* Zr2CrAg in P4/mmm, -2% biaxial strain in the (001) plane: PBEsol+DMFT electronic heat capacity coefficient 12.488 mJ/(mol K²)
* FeCo14Ni in Amm2: r²SCAN E_hull 39 meV atom⁻¹, cohesive energy of the solid 4.71 eV per atom, density of states at the Fermi energy 0.59 per eV per atom, bare linear specific-heat coefficient γb 22.2 mJ/(mol K²), D_calc 9.05 g/cm3
* TaFe4 in I4/m: r²SCAN E_hull 43 meV atom⁻¹, cohesive energy of the solid 5.33 eV per atom, density of states at the Fermi energy 0.58 per eV per atom, bare linear specific-heat coefficient γb 6.85 mJ/(mol K²), D_calc 10.52 g/cm3, formation enthalpy with spin-orbit coupling -0.013 eV per atom
* VAl in Pmma: PBEsol+DMFT electronic heat capacity coefficient 6.546 mJ/(mol K²)
* Rh2ZnGe in P4/mmm: PBEsol+DMFT electronic heat capacity coefficient 3.816 mJ/(mol K²)
* Zr2PtRuSi2 in Pmn2_1: r²SCAN lowest zone-center optical phonon frequency (negative if imaginary) 97.35 cm⁻¹, orientation-averaged linear thermal expansion coefficient αL(300 K) 7.535 10⁻⁶/K, Grüneisen coefficient at a temperature of 300 K 1.899, Cp at 300 K 139.32 J/(mol K), 298.15 K entropy 173.34 J/(mol K)
* amorphous Zr31Hf28Ta23Ti18 oxide: r²SCAN+rVV10 (remark: a learned potential made the glass) vibrational entropy S_vib at 300 K 2.31 k_B per atom, zero-point energy per atom 70.5 meV atom⁻¹
* FeBe2 in Fd-3m: r²SCAN, harmonic, at constant volume constant-volume heat capacity at 298 K (r2SCAN, harmonic approximation) 51.3 J/(mol K)
* BaSrMg6 in Amm2: r²SCAN E_hull 110 meV atom⁻¹, cohesive energy of the solid 1.75 eV per atom, density of states at the Fermi energy 0.71 per eV per atom, bare linear specific-heat coefficient γb 13.36 mJ/(mol K²), D_calc 2.40 g/cm3
* Co5PdAl6 in Cmmm, uniaxial [010] strain of +1.5%, laterally clamped: PBEsol+DMFT electronic heat capacity coefficient 35.80 mJ/(mol K²)
* Cr3O4 in I4_1/amd: r²SCAN+U Cv (T = 50 K) 11.9 J/(mol K), Cv (T = 100 K) 39.9 J/(mol K), Cv (T = 200 K) 95.9 J/(mol K), Cv (T = 298 K) 128.8 J/(mol K), Cv (T = 600 K) 161.0 J/(mol K), Cv (T = 1000 K) 169.4 J/(mol K)
* ScPd2InGa2 in P-3m1: PBEsol+DMFT electronic heat capacity coefficient 6.594 mJ/(mol K²)